First-principles data

| crystal | symmetry | functional | remark | result |
|---|---|---|---|---|
| Ga3AlN4 | Pm | DFT-r2SCAN | - | maximum phonon frequency 798 cm⁻¹; maximum longitudinal phonon frequency at the Gamma point 798 cm⁻¹; mean vibrational frequency 448 cm⁻¹; first-moment Debye temperature 860 K; widest phononic band gap 60 cm⁻¹; vibrational zero-point energy 83.3 meV/atom |
| K3SbSeS3 | R3c | r²SCAN+rVV10 | - | maximum phonon frequency 382 cm⁻¹; maximum longitudinal phonon frequency at the Gamma point 382 cm⁻¹; mean vibrational frequency 154 cm⁻¹; first-moment Debye temperature 295 K; widest phononic band gap 98 cm⁻¹; vibrational zero-point energy 28.6 meV/atom |
| Ba2ReO5 | Pnma | DFT-r2SCAN | may be too low, without LO-TO splitting | maximum phonon frequency 799 cm⁻¹ |
| Ga$_2$Si$_2$O$_7$ | P2$_1$/c | DFT-r2SCAN | - | maximum phonon frequency 1236 cm⁻¹; maximum longitudinal phonon frequency at the Gamma point 1236 cm⁻¹; mean vibrational frequency 486 cm⁻¹; first-moment Debye temperature 933 K; widest phononic band gap 93 cm⁻¹; vibrational zero-point energy 90.4 meV/atom |
| FeAu | P4/mmm | DFT-r2SCAN | - | maximum phonon frequency 219 cm⁻¹; mean vibrational frequency 130 cm⁻¹; first-moment Debye temperature 249 K; widest phononic band gap 0 cm⁻¹; vibrational zero-point energy 24.1 meV/atom; constant-volume specific heat (Cv, 298 K) 0.190 J/g·K |
| BeSnN$_2$ | I$\bar{4}$2d | DFT-r2SCAN | - | maximum phonon frequency 803 cm⁻¹; maximum longitudinal phonon frequency at the Gamma point 803 cm⁻¹; mean vibrational frequency 469 cm⁻¹; first-moment Debye temperature 900 K; widest phononic band gap 91 cm⁻¹; vibrational zero-point energy 87.2 meV/atom |
| SrBiMnFeO$_6$ | R3 | r²SCAN+U | - | maximum phonon frequency 704 cm⁻¹; mean vibrational frequency 316 cm⁻¹; first-moment Debye temperature 607 K; vibrational zero-point energy 58.8 meV/atom; constant-volume specific heat (Cv, 298 K) 0.399 J/g·K |
| Sr$_2$CaS$_3$ | Immm | r²SCAN+rVV10 | - | maximum phonon frequency 317 cm⁻¹; maximum longitudinal phonon frequency at the Gamma point 317 cm⁻¹; mean vibrational frequency 175 cm⁻¹; first-moment Debye temperature 336 K; widest phononic band gap 0 cm⁻¹; vibrational zero-point energy 32.6 meV/atom |